ordered Hf0.5Zr0.5O2 [P4/nbm, tetragonal] by r2SCAN shifted to the HSE06 gap -> onset of direct absorption at 1 per μm 6.20 eV, computed onset above band gap 0.70 eV, onset of direct absorption at 10 per μm 6.34 eV, direct absorption at 589 nm 0.00 per μm, efficiency of an ideal solar cell 0.5 μm thick by direct absorption 0.0 %
Li2PmCoH8 [P-3m1, trigonal] by DFT (r2SCAN) (remark: 4f levels left out) -> energy above hull 0.0 meV/atom, density 3.87 g/cm³
NbCoB [Pnma, orthorhombic] by DFT (r2SCAN) -> states at the Fermi level 0.67 per eV per atom
CrV(PO4)2 [P1, triclinic] by r2SCAN+U -> computed band gap 0.92 eV